Calculated properties

| formula | space group | case | expt. | theory | remark | result |
|---|---|---|---|---|---|---|
| magnesium manganese oxide Mg4MnO5 | C2/m, monoclinic | at 300 K | - | r²SCAN+U | - | a-axis lattice thermal conductivity 17 W/m·K; phonon thermal conductivity along b 22 W/m·K; lattice part of the thermal conductivity along c 14 W/m·K |
| gallium tin telluride Ga2SnTe | I-42d, tetragonal | at 600 K | - | r²SCAN+rVV10 | - | a-axis lattice thermal conductivity 4.3 W/m·K; phonon thermal conductivity along b 4.3 W/m·K; lattice part of the thermal conductivity along c 3.8 W/m·K |
| calcium aluminum selenide CaAl2Se4 | Cccm, orthorhombic | at 600 K | - | r²SCAN+rVV10 | - | κL 1.2 W/m·K; isotope-pure lattice thermal conductivity (LTC) 1.2 W/m·K; phonon thermal conductivity κph in grains of size 100 nm 1.0 W/m·K; thermal diffusivity of the lattice 0.75 mm²/s; CV/V 1.62 MJ/(m³ K); heat-capacity-weighted relative anharmonic linewidth (% of phonon frequency) 4.5 |
| α-TeO2 | P41212 | at 600 K | - | r2SCAN meta-GGA | - | a-axis lattice thermal conductivity 1.9 W/m·K; phonon thermal conductivity along b 1.9 W/m·K; lattice part of the thermal conductivity along c 1.9 W/m·K |
| zirconium sulfide Zr9S2 | I4_1/amd, tetragonal | at 600 K | - | r2SCAN meta-GGA | metallic, and in good metals electrons carry most of the heat; the lattice part leaves out scattering by electrons, so may be too high | a-axis lattice thermal conductivity 2.4 W/m·K; phonon thermal conductivity along b 2.4 W/m·K; lattice part of the thermal conductivity along c 2.1 W/m·K |
| Sr2Mn2O4Se | Pnma | at 300 K | - | r2SCAN meta-GGA | - | a-axis lattice thermal conductivity 3.9 W/m·K; phonon thermal conductivity along b 3.2 W/m·K; lattice part of the thermal conductivity along c 2.4 W/m·K |
| Bi2NdO4Cl | P4/mmm, tetragonal | at 600 K | - | r2SCAN meta-GGA | - | a-axis lattice thermal conductivity 3.8 W/m·K; phonon thermal conductivity along b 3.8 W/m·K; lattice part of the thermal conductivity along c 0.64 W/m·K |
| Sr2AgB2O6 | C2/m, monoclinic | at 600 K | - | r2SCAN meta-GGA | - | κL 1.4 W/m·K; isotope-pure lattice thermal conductivity (LTC) 1.4 W/m·K; phonon thermal conductivity κph in grains of size 100 nm 1.3 W/m·K; thermal diffusivity of the lattice 0.49 mm²/s; CV/V 2.88 MJ/(m³ K); heat-capacity-weighted relative anharmonic linewidth (% of phonon frequency) 7.9 |
| kesterite-type ZnAg2GeS4 | - | at 300 K | - | r2SCAN meta-GGA | - | κL 0.74 W/m·K; isotope-pure lattice thermal conductivity (LTC) 0.75 W/m·K; phonon thermal conductivity κph in grains of size 100 nm 0.64 W/m·K; thermal diffusivity of the lattice 0.42 mm²/s; CV/V 1.76 MJ/(m³ K); heat-capacity-weighted relative anharmonic linewidth (% of phonon frequency) 4.2 |
| Ba3Sc4O9 | R-3 | at 300 K | - | r2SCAN meta-GGA | - | a-axis lattice thermal conductivity 2.6 W/m·K; phonon thermal conductivity along b 2.6 W/m·K; lattice part of the thermal conductivity along c 2.5 W/m·K |
| samarium bromide SmBr3 | Cmcm, orthorhombic | at 300 K | - | r²SCAN+rVV10 | - | κL 2.1 W/m·K; isotope-pure lattice thermal conductivity (LTC) 2.1 W/m·K; phonon thermal conductivity κph in grains of size 100 nm 1.6 W/m·K; thermal diffusivity of the lattice 1.5 mm²/s; CV/V 1.38 MJ/(m³ K); heat-capacity-weighted relative anharmonic linewidth (% of phonon frequency) 2.4 |
| Na3RuO4 | C2/m | at 300 K | - | r2SCAN meta-GGA | - | a-axis lattice thermal conductivity 2.3 W/m·K; phonon thermal conductivity along b 1.9 W/m·K; lattice part of the thermal conductivity along c 2.4 W/m·K |
| scandium zirconium fluoride ScZr3F15 | R-3c, rhombohedral | at 600 K | - | r2SCAN meta-GGA | - | a-axis lattice thermal conductivity 1.9 W/m·K; phonon thermal conductivity along b 1.9 W/m·K; lattice part of the thermal conductivity along c 2.5 W/m·K |
| MgNiO2 | I41/amd | at 600 K | - | r²SCAN+U | - | κL 16 W/m·K; isotope-pure lattice thermal conductivity (LTC) 16 W/m·K; phonon thermal conductivity κph in grains of size 100 nm 7.7 W/m·K; thermal diffusivity of the lattice 3.8 mm²/s; CV/V 4.21 MJ/(m³ K); heat-capacity-weighted relative anharmonic linewidth (% of phonon frequency) 2.6 |
| RbY3F10 | Fm-3m | at 300 K | - | r2SCAN meta-GGA | - | κL 3.2 W/m·K; isotope-pure lattice thermal conductivity (LTC) 3.2 W/m·K; phonon thermal conductivity κph in grains of size 100 nm 2.4 W/m·K; thermal diffusivity of the lattice 1.2 mm²/s; CV/V 2.60 MJ/(m³ K); heat-capacity-weighted relative anharmonic linewidth (% of phonon frequency) 2.6 |
| NdTeF | P4/nmm | at 300 K | - | r2SCAN meta-GGA | - | κL 2.6 W/m·K; isotope-pure lattice thermal conductivity (LTC) 2.6 W/m·K; phonon thermal conductivity κph in grains of size 100 nm 2.1 W/m·K; thermal diffusivity of the lattice 1.5 mm²/s; CV/V 1.76 MJ/(m³ K); heat-capacity-weighted relative anharmonic linewidth (% of phonon frequency) 4.4 |
| Na2Ca3B5O18S2H2Cl | C2/c, monoclinic | at 300 K | - | r2SCAN meta-GGA | - | phonon thermal conductivity along b 1.3 W/m·K; lattice part of the thermal conductivity along c 1.1 W/m·K |
| AgFeSe2O8 | C2/m, monoclinic | at 300 K | - | r²SCAN+U | - | a-axis lattice thermal conductivity 1.0 W/m·K; lattice part of the thermal conductivity along c 0.83 W/m·K |
| rubidium yttrium plutonium oxide Rb2YPuO6 | Fm-3m, cubic | at 600 K | - | r2SCAN meta-GGA | - | κL 3.3 W/m·K; isotope-pure lattice thermal conductivity (LTC) 3.3 W/m·K; phonon thermal conductivity κph in grains of size 100 nm 2.8 W/m·K; thermal diffusivity of the lattice 1.3 mm²/s; CV/V 2.52 MJ/(m³ K); heat-capacity-weighted relative anharmonic linewidth (% of phonon frequency) 4.1 |
| palladium chromium titanium oxide PdCrTiO6 | P4_2nm, tetragonal | at 600 K | - | r2SCAN meta-GGA | - | κL 3.1 W/m·K; isotope-pure lattice thermal conductivity (LTC) 3.1 W/m·K; phonon thermal conductivity κph in grains of size 100 nm 2.8 W/m·K; thermal diffusivity of the lattice 0.83 mm²/s; CV/V 3.74 MJ/(m³ K); heat-capacity-weighted relative anharmonic linewidth (% of phonon frequency) 6.7 |
| lanthanum rhodium oxide La6RhO12 | R-3, rhombohedral | at 300 K | - | r2SCAN meta-GGA | - | a-axis lattice thermal conductivity 3.3 W/m·K; phonon thermal conductivity along b 3.3 W/m·K; lattice part of the thermal conductivity along c 4.2 W/m·K |
| Cu2SiS3 | Cmc21 | at 300 K | thermal conductivity = 2.3 W/(m K) (high-temperature form, 300 K), thermal conductivity = 2.3 W/(m K) (high-temperature allotrope, polycrystal, 298 K) | r2SCAN meta-GGA | - | a-axis lattice thermal conductivity 5.9 W/m·K; phonon thermal conductivity along b 5.8 W/m·K; lattice part of the thermal conductivity along c 6.3 W/m·K |
| aluminum vanadium oxide AlVO4 | C2/m, monoclinic | at 600 K | - | r2SCAN meta-GGA | - | a-axis lattice thermal conductivity 6.5 W/m·K; phonon thermal conductivity along b 9.6 W/m·K; lattice part of the thermal conductivity along c 5.5 W/m·K |
| strontium nickel vanadium oxide SrNi2V2O8 | I4_1cd, tetragonal | at 300 K | - | r²SCAN+U | - | κL 2.0 W/m·K; isotope-pure lattice thermal conductivity (LTC) 2.0 W/m·K; phonon thermal conductivity κph in grains of size 100 nm 1.7 W/m·K; thermal diffusivity of the lattice 0.78 mm²/s; CV/V 2.62 MJ/(m³ K); heat-capacity-weighted relative anharmonic linewidth (% of phonon frequency) 2.5 |